crystal; space group; method; result
mackinawite (FeS); P4/nmm; r2SCAN; "density-of-states mass of the electrons 3.535 mₑ; electron mass in the lightest direction 1.525 mₑ; electron mass in the heaviest direction 2.905 mₑ; electrons' distance to the next band at their edge 0.38 eV; density-of-states mass of the holes 3.106 mₑ; hole mass in the lightest direction 1.227 mₑ"
Zr2NbCN2; I4mm; PET-OMAD-S (machine-learned potential); lowest optical phonon at the zone centre (negative if imaginary) 155.0 cm⁻¹